Calculated properties

Within r²SCAN, trigonal Sn₂SrBa₃O₆ (P-3m1) (remark: has imaginary modes) is found to have a minimum phonon frequency (negative if imaginary) of -126 1/cm and a high-frequency edge of the phonon DOS of 681 1/cm. orthorhombic NbAgRb₂S₄ (Fddd) was studied in r2SCAN+rVV10, where its C44 equals 5.3 GPa, its C55 equals 6.7 GPa and its C66 equals 11.8 GPa. hexagonal Hf₂MgC (P6₃/mmc) was studied in the RPA on formation and cohesion (on r2SCAN's orbitals), where its E_coh (RPA) equals 5.78 eV/atom and its RPA formation energy equals -0.49 eV/atom. Within r²SCAN, rhombohedral Cu₄SrAs₂ (R-3m) is found to have a magnetization M of 0.00 Bohr magnetons per atom. S on Ga's site in Y3GaS6 (Cmc21) was studied in r2SCAN with HSE06 band edges, where its ε(3+/2+) − Ev equals 0.01 eV, its Ec − ε(3+/2+) equals 3.08 eV, its ε(2+/1+) − Ev equals 0.27 eV, its Ec − ε(2+/1+) equals 2.83 eV, its ε(0/1-) − Ev equals 1.06 eV and its Ec − ε(0/1-) equals 2.03 eV. Within r2SCAN with HSE06 band edges, O on F's site in Rb2NaAl6F21 (C2) (site 4c at 0.03 0.65 0.29) (remark: By its imaginary polar vibration the perfect crystal would distort at 0 K, and these numbers are for the undistorted form) is found to have an ε(1+/0) − Ev of 1.46 eV, an Ec − ε(1+/0) of 8.10 eV, an ε(0/1-) − Ev of 4.33 eV and an Ec − ε(0/1-) of 5.23 eV. orthorhombic Tb₂SrSe₄ (Pnma) was studied in r2SCAN+rVV10, where its conduction-band effective mass equals 0.50 mₑ. Within r²SCAN, orthorhombic Zn₅Ni₆La₃ (Immm) is found to have an enthalpy of formation of -0.34 eV/atom. Within r²SCAN, orthorhombic Ga₃Ir₄Ti (Pmma) is found to have a calculated band gap with SOC of 0.00 eV. Within r2SCAN+rVV10 with HSE06 band edges, a nitrogen vacancy defect in hexagonal boron nitride (P6₃/mmc) (remark: The perfect crystal gains by a distortion that a defect or a carrier set off in another calculation, so it is probably unstable at 0 K, and these numbers are for the undistorted form; From another starting structure this defect rearranged the whole cell, so a lower form exists, its energies are upper limits, and its levels may be wrong) is found to have a no-phonon line energy for hole trapping by the defect in charge state 0 of 2.82 eV, a structural relaxation energy after a defect of charge 0 captures a hole of 0.57 eV, a mean phonon energy Eph for capture of a hole by the 0 charge state of 113 meV, a lower bound on the Huang–Rhys factor S for hole capture in charge state 0 of 5.0, a classical energy barrier for hole capture by multiphonon emission at charge 0 of 2.23 eV and a luminescence peak if a centre of charge 0 captures a hole radiatively of 2.25 eV. An oxygen vacancy defect in trigonal potassium tellurate(IV) (P-3) (optimal growth conditions for forming the defect) was studied in r2SCAN with HSE06 band edges, where its defect formation energy at the valence band maximum (q = +2) equals -2.54 eV, its defect formation energy at the valence band maximum (q = +1) equals -0.83 eV, its defect formation energy at the valence band maximum (q = 0) equals 1.15 eV and its defect formation energy at the valence band maximum (q = -1) equals 5.57 eV. monoclinic SnTlBr₂F (P2₁/m) was studied in r2SCAN+rVV10, where its valence-band density-of-states effective mass equals 2.3 mₑ, its hole effective density of states (Nv) at 300 K equals 9e+19 cm^-3 and its splitting of the top two valence bands equals 0.02 eV. InSb-IV (Cmcm) (-1.2% uniaxial strain along [001]) was studied in r2SCAN-L (remark: doubtful: it relaxed to a cell whose proportions differ from the given one's by over 8%), where its electronic density of states near the Fermi level (within about 0.4 eV) equals 0.400 states/eV per atom, its energy difference ΔE with respect to the unstrained lattice equals -0.076 meV/atom and its uniaxial tensile stress (negative in compression) equals -0.505 GPa. Within r2SCAN+rVV10, SbS24Cl3 (R3m) is found to have a V/N of 26.2 A^3/atom. perovskite calcium metastannate (300 K) was studied in r²SCAN, where its lattice heat conductivity equals 6.8 W/m·K, its κL (isotopically pure) equals 6.8 W/m·K, its phonon thermal conductivity for a grain size of 100 nm equals 4.7 W/m·K, its phonon thermal diffusivity Dph equals 2.6 mm²/s, its CV/V equals 2.64 MJ/(m³ K) and its mode-heat-capacity-weighted average anharmonic linewidth as a percentage of frequency equals 2.0. Experiment gives it a thermal conductivity of 0.0333 W/(cm K) (ceramic, 338.6 K, sample density 5.08 g/cm3, water absorption 0.57%, longitudinal heat flow). orthorhombic Mo₂TaZr₃B₂CN₃ (Amm2) was studied in r²SCAN, where its crystal density equals 8.82 g/cc, its E_compound − E_competing phases equals 45 meV/atom, its cohesive energy of the solid equals 7.14 eV/atom and its total density of states (TDOS) at EF equals 0.27 per eV per atom. Within r2SCAN+U shifted to the HSE06 gap, tetragonal MnMgK₂F₆ (P4/mmm) is found to have a static refractive index n(0) of 1.44, a clamped-ion dielectric permittivity ε(∞) of 2.08, a n(589 nm) of 1.45, a long-wavelength birefringence of 0.008, a 589 nm birefringence of 0.009 and an Abbe's number of 96. MgVPd2 (P4/mmm) was studied in r²SCAN, where its ħω_p (intraband, unscreened) equals 3.13 eV, its lowest volume plasmon energy Ep equals 9.26 eV, its plasmonic figure of merit −ε′/ε″ at 633 nm equals 0.47, its solar absorptance at zero transmittance equals 36 %, its visible light transmittance of a 10 nm film equals 23 % and its absorptive part ε2 of the interband dielectric function averaged from 800 to 2500 nm equals 53. Within r2SCAN+rVV10, cubic Th₆CoCl₁₅ (Im-3m) is found to have a ΔE_hull of 0.0 meV/atom, a cohesive energy of the solid of 5.08 eV/atom, a crystal density of 4.81 g/cc and a ΔEf with SOC of -2.228 eV/atom. tetragonal Pd₉TaSc₂ (P4/mmm) was studied in r²SCAN, where its absolute value of eQV_zz/h at the tantalum nucleus equals 313 MHz and its highest NQR transition frequency for Ta equals 67.2 MHz. orthorhombic AlGa₂NP₂ (Imm2) (at p = 4 GPa) was studied in r²SCAN, where its lowest optical-branch frequency at the BZ center (negative for an imaginary mode) equals 99.15 1/cm, its average lattice thermal conductivity at 300 K equals 38.75 W/m·K and its average lattice thermal conductivity of the isotopically pure crystal at 300 K equals 39.88 W/m·K. Within r2SCAN+rVV10, H (Pa-3) is found to have a H 1s PDOS per atom integrated over occupied states of 1.0 and a VBM-referenced center of mass of the occupied H 1s partial DOS of -0.48 eV. Li vacancy in Li3AlN2 (Ia-3) was studied in r2SCAN with HSE06 band edges (remark: further charges may be stable), where its no-phonon line energy for electron trapping by the defect in charge state 0 equals 3.23 eV, its lattice relaxation energy for electron capture by the 0 charge state equals 0.56 eV, its mean energy of the phonons coupled to electron capture by a center of charge 0 equals 75 meV, its lower-bound Huang-Rhys factor for capture of an electron by the defect with charge 0 equals 7.5, its classical energy barrier to non-radiative electron capture by the defect in charge state 0 equals 3.17 eV and its free-to-bound emission peak (radiative electron capture, initial q = 0) equals 2.67 eV. Within HSE12, the (010) surface plane of orthorhombic AlCoTi (Cmcm) (film thickness 10.4 Å) is found to have a workfunction of 4.38 eV.